crystal & symmetry & theory & result \\
\hline
Tl2MgUSe4 & P2/m & r2SCAN+rVV10 & electron mass (along b) 2.0 m_e; electron mass (at 3° from a) 2.1 m_e; electron mass (at 3° from the normal to the ab plane) 39 m_e \\
RbC2N3 & P21/c & r2SCAN & electron mass (along a) 4.5 m_e \\
LaAs2 & P21/c & r2SCAN+rVV10 & electron mass (at 19° from the normal to the bc plane) 0.27 m_e; electron mass (along b) 0.50 m_e; electron mass (at 19° from c) 1.2 m_e \\
Sc2(SeO3)3 & P63/m & r2SCAN & electron mass (in the ab plane) 2.2 m_e; electron mass (along c) 0.71 m_e \\
NiH2I2 & C2/m & r2SCAN+U+rVV10 & electron mass (along a) 1.5 m_e; electron mass (along b) 4.1 m_e \\
CuFe2(P2O7)2 & P21/c & r2SCAN+U & electron mass (at 2° from the normal to the ab plane) 8.4 m_e; electron mass (at 2° from a) 36 m_e \\
BaGdAgSeS2 & Cmcm & r2SCAN+rVV10 & electron mass (along a) 0.54 m_e; electron mass (along c) 1.3 m_e; electron mass (along b) 1.5 m_e \\
Sc6TeO12 & R-3 & r2SCAN & electron mass (in the ab plane) 1.9 m_e; electron mass (along c) 6.7 m_e \\
NaLi6BiO6 & R-3m & r2SCAN & electron mass (in the ab plane) 0.50 m_e; electron mass (along c) 0.59 m_e \\
K5HBr4 & I4/mmm & r2SCAN+rVV10 & electron mass (in the ab plane) 0.42 m_e; electron mass (along c) 0.54 m_e \\
Li2NbBr6 & R-3 & r2SCAN+rVV10 & electron mass (in the ab plane) 1.9 m_e; electron mass (along c) 9.5 m_e \\
PbInSeI & R3m & r2SCAN+rVV10 & electron mass (in the ab plane) 0.36 m_e; electron mass (along c) 0.61 m_e \\
CuInMo2O8 & C2/c & r2SCAN & electron mass (along b) 1.4 m_e; electron mass (at 38° from the normal to the bc plane) 1.4 m_e; electron mass (at 38° from c) 4.7 m_e \\
KLaS4 & P4/nbm & r2SCAN+rVV10 & electron mass (in the ab plane) 0.48 m_e; electron mass (along c) 6.9 m_e \\
NaCd2GaTe4 & I-42m & r2SCAN+rVV10 & electron mass (in the ab plane) 0.14 m_e; electron mass (along c) 0.15 m_e \\
Rb3Ho3HfS8 & R-3m & r2SCAN+rVV10 & electron mass (in the ab plane) 0.51 m_e; electron mass (along c) 1.2 m_e \\
PrTeI & Pmmn & r2SCAN+rVV10 & electron mass (along a) 0.34 m_e; electron mass (along b) 0.36 m_e; electron mass (along c) 1.4 m_e \\
Ba2La2CoTe2O12 & R-3 & r2SCAN+U & electron mass (in the ab plane) 0.68 m_e; electron mass (along c) 3.2 m_e \\
AgMgZnF6 & C2/c & r2SCAN & electron mass (at 20° from the normal to the ab plane) 15 m_e; electron mass (along b) 19 m_e \\
Cs4AuH2Cl & P2/m & r2SCAN+rVV10 & electron mass (along b) 0.30 m_e; electron mass (at 12° from [101]) 0.57 m_e; electron mass (at 12° from [10−1]) 2.0 m_e \\
Ca3O2(AsO4) & Cmc21 & r2SCAN & electron mass (along c) 1.1 m_e; electron mass (along a) 40 m_e; electron mass (along b) 49 m_e \\
KPaUO6 & Imma & r2SCAN & electron mass (along b) 9.6 m_e \\
Ba3ScNp2O9 & Cm & r2SCAN & electron mass (along b) 11 m_e; electron mass (at 4° from the normal to the ab plane) 18 m_e; electron mass (at 4° from a) 40 m_e \\
FeGa2SeS3 & P1 & r2SCAN & electron mass (at 20° from c) 1.6 m_e; electron mass (at 5° from a) 3.1 m_e; electron mass (at 2° from the normal to the ac plane) 26 m_e \\